First-principles data

| Compound | Space group | Case | Method | Remark | Result |
|---|---|---|---|---|---|
| C9H14ClNO4 | P-1 | - | r2SCAN+rVV10 | - | elastic stiffness constant C45 0.7 GPa; elastic stiffness constant C46 1.0 GPa; elastic stiffness constant C56 -0.4 GPa |
| monoclinic Pr2(HPO3)3·H2O | P21/c, no. 14 | native oxygen interstitial (O_i) | DFT-HSE06 | 4f levels left out | transition level ε(2+/+) measured from the VBM 0.04 eV; transition level ε(2+/+) measured down from the CBM 7.39 eV; transition level ε(+/0) measured from the VBM 1.11 eV; transition level ε(+/0) measured down from the CBM 6.32 eV; transition level ε(0/-) measured from the VBM 3.23 eV; transition level ε(0/-) measured down from the CBM 4.20 eV |
| rhombohedral IrNiSrBa | R3m, no. 160 | - | r2SCAN+rVV10 | - | EFG V_zz (Ni) -5.87 ×10²¹ V/m²; electric field gradient asymmetry η at the nickel nucleus 0.00; size of the Ni NMR quadrupolar coupling C_Q 23.0 MHz; highest nuclear quadrupole resonance frequency of nickel 11.5 MHz |
| orthorhombic In2Po3 | Imm2, no. 44 | - | r2SCAN+rVV10 | - | solar absorptivity of the opaque material 62 %; daylight transmittance of a 10 nm film 34 %; bandwidth of hyperbolic dispersion 0.00 eV; ⟨ε_2^inter⟩ (800–2500 nm) 4.8 |
| tetragonal BiZnAu4 | P4/mmm, no. 123 | - | DFT-r2SCAN | - | mean Bader effective charge Q_B of Au -0.30 e; mean Bader effective charge Q_B of Zn 0.71 e; mean Bader effective charge Q_B of Bi 0.48 e |
| orthorhombic AlCoFe14 | Cmmm, no. 65 | - | DFT-r2SCAN | - | Fe 3d orbital occupancy per atom 6.8; occupied Fe 3d band center relative to the Fermi level -2.43 eV; Co 3d orbital occupancy per atom 7.7; occupied Co 3d band center relative to the Fermi level -2.73 eV; Al 3p orbital occupancy per atom 2.8; occupied Al 3p band center relative to the Fermi level -3.89 eV |
| monoclinic AgCsPS3 | C2/m, no. 12 | - | r2SCAN+rVV10 | - | calculated direct band gap 2.22 eV |
| Cs3BiU2S9 | P-3m1 | - | r2SCAN+rVV10 | - | cohesive energy per atom 4.28 eV per atom; density ρ 5.29 g/cc; SOC-corrected formation energy -1.302 eV per atom |